DFT results

r2SCAN meta-GGA gives LaRbO2 in R-3m (at 600 K) a median speed (heat carriers along the best direction) of 2.0 km/s and a median lifetime (heat carriers along the best direction) of 2.0 ps.